Simulation summary

Q: What does HSE06 give for a P-vacancy complex (P$_\text{Si}$–Vac$_\text{Si}$) in diamond cubic elemental silicon?
A: The total magnetic moment in charge state +1 is 0 μ_B and the total magnetic moment in charge state 0 is 1 μ_B.

Q: What does HSE06 give for a Cl-on-O substitution complexed with a Zn-on-Al substitution (Cl$_\text{O}$–Zn$_\text{Al}$) in alpha-aluminium oxide (R-3c)?
A: The total magnetic moment in charge state +2 is 2 μ_B, the total magnetic moment in charge state +1 is 1 μ_B and the total magnetic moment in charge state 0 is 0 μ_B.

Q: What does HSE06 give for a Cl-on-O substitution complexed with an In-on-Zn substitution (Cl$_\text{O}$–In$_\text{Zn}$) in wurtzite zinc(II) oxide?
A: The total magnetic moment in charge state +2 is 0 μ_B.

Q: What does HSE06 give for a hafnium–oxygen divacancy (Vac$_\text{Hf}$–Vac$_\text{O}$) in zircon-type hafnium orthosilicate (remark: the host may rearrange around v_Hf–v_O(+2))?
A: The total magnetic moment in charge state +2 is 0 μ_B.

Task: estimate the HSE06 result for Nb on Zr's site next to a vacancy of Zr in monoclinic ZrO2 (P21/c).
Answer: total magnetic moment in charge state -3 0 μ_B and total magnetic moment in charge state -4 1 μ_B

Q: What does HSE06 give for a N-on-Se substitution complexed with a P-on-Se substitution (N$_\text{Se}$–P$_\text{Se}$) in 2H-tungsten(IV) selenide?
A: The total magnetic moment in charge state 0 is 0 μ_B.

Task: estimate the HSE06 result for an O-on-N substitution complexed with an Y-on-Al substitution (O$_\text{N}$–Y$_\text{Al}$) in wurtzite aluminium nitride (P6$_{3}$mc).
Answer: total magnetic moment in charge state +1 0 μ_B and total magnetic moment in charge state -1 0 μ_B

Q: What does HSE06 give for a Ca-on-Y substitution complexed with a N-on-O substitution (Ca$_\text{Y}$–N$_\text{O}$) in C-type yttrium(III) oxide (remark: the host may rearrange around Ca_Y–N_O(+5); Ca_Y–N_O(+5) may not be converged)?
A: The total magnetic moment in charge state +5 is 1 μ_B.